r2SCAN meta-GGA gives W7Mo in R-3m an interband ε2 at 3 eV of 20 and an interband ε2 at 5 eV of 22. r2SCAN+rVV10 gives wurtzite mercury selenide an interband ε2 at 3 eV of 7.2 and an interband ε2 at 5 eV of 4.2. r2SCAN meta-GGA predicts that BaRh3B2 in P6/mmm has an interband ε2 at 3 eV of 11 and an interband ε2 at 5 eV of 6.7. r2SCAN meta-GGA predicts that Mg2InSn3 in Cmmm has an interband ε2 at 3 eV of 11 and an interband ε2 at 5 eV of 1.9. r2SCAN meta-GGA gives NiAsP in P21/c an interband ε2 at 3 eV of 25 and an interband ε2 at 5 eV of 8.7. r2SCAN meta-GGA gives Ca3Ni7Sn2 in R-3m an interband ε2 at 3 eV of 8.8 and an interband ε2 at 5 eV of 5.5. r2SCAN+rVV10 predicts that InZrSe2 in C2/m has an interband ε2 at 0.5 eV of 22, an interband ε2 at 0.75 eV of 12, an interband ε2 at 1 eV of 6.1, an interband ε2 at 1.25 eV of 4.3, an interband ε2 at 1.5 eV of 3.2 and an interband ε2 at 2 eV of 11. r2SCAN meta-GGA predicts that Y6C2TeS3 in C2/m has an interband ε2 at 3 eV of 5.5 and an interband ε2 at 5 eV of 7.2. r2SCAN meta-GGA gives MnPd2Cu in I4/mmm an interband ε2 at 3 eV of 12 and an interband ε2 at 5 eV of 5.2. r2SCAN meta-GGA gives diyttrium carbide in Fd-3m an interband ε2 at 3 eV of 6.0 and an interband ε2 at 5 eV of 4.8. r2SCAN meta-GGA gives KMo3Se3 in P63/m an interband ε2 at 3 eV of 14 and an interband ε2 at 5 eV of 10. r2SCAN meta-GGA gives La2Pd2Pt6Sb in Amm2 an interband ε2 at 0.5 eV of 54, an interband ε2 at 0.75 eV of 46, an interband ε2 at 1 eV of 39, an interband ε2 at 1.25 eV of 38, an interband ε2 at 1.5 eV of 31 and an interband ε2 at 2 eV of 20. r2SCAN meta-GGA predicts that Sc5Sb4As in I4/mmm has an interband ε2 at 0.5 eV of 6.9, an interband ε2 at 0.75 eV of 4.1, an interband ε2 at 1 eV of 13, an interband ε2 at 1.25 eV of 17, an interband ε2 at 1.5 eV of 17 and an interband ε2 at 2 eV of 16. r2SCAN meta-GGA gives Ni7AlSn2As2 in I4/mmm an interband ε2 at 0.5 eV of 65, an interband ε2 at 0.75 eV of 53, an interband ε2 at 1 eV of 38, an interband ε2 at 1.25 eV of 37, an interband ε2 at 1.5 eV of 36 and an interband ε2 at 2 eV of 21. r2SCAN meta-GGA predicts that Ca3Mg in P63/mmc has an interband ε2 at 0.5 eV of 100, an interband ε2 at 0.75 eV of 41, an interband ε2 at 1 eV of 22, an interband ε2 at 1.25 eV of 11, an interband ε2 at 1.5 eV of 6.9 and an interband ε2 at 2 eV of 3.8. r2SCAN meta-GGA predicts that SrPd4Ga2Al in R-3m has an interband ε2 at 0.5 eV of 60, an interband ε2 at 0.75 eV of 27, an interband ε2 at 1 eV of 17, an interband ε2 at 1.25 eV of 17, an interband ε2 at 1.5 eV of 13 and an interband ε2 at 2 eV of 8.7. r2SCAN meta-GGA predicts that Ag4SeF2 in Fdd2 has an interband ε2 at 3 eV of 2.4 and an interband ε2 at 5 eV of 5.4. r2SCAN meta-GGA predicts that ScZr7 in Fm-3m has an interband ε2 at 3 eV of 16 and an interband ε2 at 5 eV of 6.4. r2SCAN meta-GGA predicts that TiW2Si6 in C222 has an interband ε2 at 0.5 eV of 29, an interband ε2 at 0.75 eV of 29, an interband ε2 at 1 eV of 14, an interband ε2 at 1.25 eV of 8.9, an interband ε2 at 1.5 eV of 11 and an interband ε2 at 2 eV of 21. r2SCAN meta-GGA predicts that Ca2Ag6Ga3 in P-62m has an interband ε2 at 3 eV of 4.2 and an interband ε2 at 5 eV of 4.7. r2SCAN meta-GGA predicts that Li2PtGa in F-43m has an interband ε2 at 0.5 eV of 12, an interband ε2 at 0.75 eV of 19, an interband ε2 at 1 eV of 36, an interband ε2 at 1.25 eV of 28, an interband ε2 at 1.5 eV of 16 and an interband ε2 at 2 eV of 5.0. r2SCAN meta-GGA gives HfRuPtAl in I-4m2 an interband ε2 at 0.5 eV of 9.4, an interband ε2 at 0.75 eV of 11, an interband ε2 at 1 eV of 12, an interband ε2 at 1.25 eV of 12, an interband ε2 at 1.5 eV of 12 and an interband ε2 at 2 eV of 19. r2SCAN meta-GGA predicts that Ti2CoCu in P4/mmm has an interband ε2 at 0.5 eV of 55, an interband ε2 at 0.75 eV of 45, an interband ε2 at 1 eV of 23, an interband ε2 at 1.25 eV of 15, an interband ε2 at 1.5 eV of 16 and an interband ε2 at 2 eV of 15. r2SCAN meta-GGA gives Y2Pd4GaGe3 in P-4m2 an interband ε2 at 3 eV of 7.3 and an interband ε2 at 5 eV of 7.0. r2SCAN meta-GGA gives Mg5TiRh6 in Cmmm an interband ε2 at 0.5 eV of 60, an interband ε2 at 0.75 eV of 36, an interband ε2 at 1 eV of 20, an interband ε2 at 1.25 eV of 12, an interband ε2 at 1.5 eV of 14 and an interband ε2 at 2 eV of 18. r2SCAN meta-GGA predicts that Sr2Pd2Zn3 in C2/m has an interband ε2 at 0.5 eV of 61, an interband ε2 at 0.75 eV of 61, an interband ε2 at 1 eV of 43, an interband ε2 at 1.25 eV of 25, an interband ε2 at 1.5 eV of 16 and an interband ε2 at 2 eV of 8.2. r2SCAN meta-GGA predicts that Ba6Ag5In in Immm has an interband ε2 at 0.5 eV of 83, an interband ε2 at 0.75 eV of 25, an interband ε2 at 1 eV of 11, an interband ε2 at 1.25 eV of 11, an interband ε2 at 1.5 eV of 8.7 and an interband ε2 at 2 eV of 5.3. r2SCAN meta-GGA predicts that Er5Ni2Te2 in Cmcm has an interband ε2 at 0.5 eV of 50, an interband ε2 at 0.75 eV of 26, an interband ε2 at 1 eV of 23, an interband ε2 at 1.25 eV of 19, an interband ε2 at 1.5 eV of 15 and an interband ε2 at 2 eV of 11. r2SCAN meta-GGA gives Zr6MnGe2 in P-62m an interband ε2 at 0.5 eV of 82, an interband ε2 at 0.75 eV of 56, an interband ε2 at 1 eV of 40, an interband ε2 at 1.25 eV of 34, an interband ε2 at 1.5 eV of 27 and an interband ε2 at 2 eV of 19. r2SCAN meta-GGA predicts that BaFeAl3 in Pm-3m has an interband ε2 at 0.5 eV of 12, an interband ε2 at 0.75 eV of 5.4, an interband ε2 at 1 eV of 13, an interband ε2 at 1.25 eV of 14, an interband ε2 at 1.5 eV of 10 and an interband ε2 at 2 eV of 18. r2SCAN+rVV10 gives gold diantimonide in P-3m1 an interband ε2 at 3 eV of 5.5 and an interband ε2 at 5 eV of 2.3. r2SCAN meta-GGA predicts that CaHf2P3 in P-3m1 has an interband ε2 at 3 eV of 13 and an interband ε2 at 5 eV of 10.